the Fm-3m K2SnCl6(110)/Fd-3m Si(110) heterojunction, fit 2 was studied in r2SCAN+rVV10 with HSE06 band edges, where its VBO (K2SnCl6 relative to Si) equals -3.50 eV and its CBO (K2SnCl6 relative to Si) equals -0.923 eV. F-43m NbFeSb(110) on F-43m LiZnN(110) was studied in r2SCAN+rVV10 with HSE06 band edges, where its VBO (NbFeSb relative to LiZnN) equals 1.24 eV and its CBO (NbFeSb relative to LiZnN) equals 0.600 eV. the Pbca PdS2(001)/Pbam Ca2SnO4(010) heterojunction was studied in r2SCAN+rVV10 with HSE06 band edges, where its VBO (PdS2 relative to Ca2SnO4) equals 2.37 eV and its CBO (PdS2 relative to Ca2SnO4) equals -1.20 eV. the R-3m NiBr2(0001)/F-43m BeTe(110) heterojunction was studied in r2SCAN+rVV10 with HSE06 band edges, where its VBO (NiBr2 relative to BeTe) equals -1.76 eV and its CBO (NiBr2 relative to BeTe) equals -0.86 eV. I41/amd YPO4(110) on 4H SiC(10-10) was studied in r2SCAN+rVV10 with HSE06 band edges, where its VBO (YPO4 relative to SiC) equals -3.48 eV and its CBO (YPO4 relative to SiC) equals 1.25 eV. Within r2SCAN+rVV10 with HSE06 band edges, the F-43m NbFeSb(110)/Fm-3m HfO2(110) heterojunction, fit 2 is found to have a VBO (NbFeSb relative to HfO2) of 3.10 eV and a CBO (NbFeSb relative to HfO2) of -1.07 eV. I-42d AgAlSe2(101) on F-43m ZnTe(110) was studied in r2SCAN+rVV10 with HSE06 band edges, where its VBO (AgAlSe2 relative to ZnTe) equals -0.841 eV and its CBO (AgAlSe2 relative to ZnTe) equals -0.562 eV. Within r2SCAN+rVV10 with HSE06 band edges, the Fd-3m ZnGa2O4(100)/P6_3/mmc AgAlO2(10-10) heterojunction is found to have a VBO (ZnGa2O4 relative to AgAlO2) of -2.01 eV and a CBO (ZnGa2O4 relative to AgAlO2) of -0.465 eV. Within r2SCAN+rVV10 with HSE06 band edges, the I-42m Cu2ZnGeS4(110)/Fm-3m PbS(110) heterojunction is found to have a VBO (Cu2ZnGeS4 relative to PbS) of -1.08 eV and a CBO (Cu2ZnGeS4 relative to PbS) of 0.142 eV. the I-42d AgAlSe2(103)/I-42d AgGaS2(103) heterojunction, fit 2 was studied in HSE06 (remark: not checked against measurements), where its VBO (AgAlSe2 relative to AgGaS2) equals 0.23 eV and its CBO (AgAlSe2 relative to AgGaS2) equals 0.26 eV. Within r2SCAN+rVV10 with HSE06 band edges, the Pca2_1 Bi2MoO6(100)/P2_1/c La2Si2O7(011) heterojunction is found to have a VBO (Bi2MoO6 relative to La2Si2O7) of 0.211 eV and a CBO (Bi2MoO6 relative to La2Si2O7) of -3.69 eV. the Pbcn Rh2S3(100)/F-43m ZrCoBi(100) heterojunction was studied in r2SCAN+rVV10 with HSE06 band edges, where its VBO (Rh2S3 relative to ZrCoBi) equals 0.14 eV and its CBO (Rh2S3 relative to ZrCoBi) equals -0.01 eV.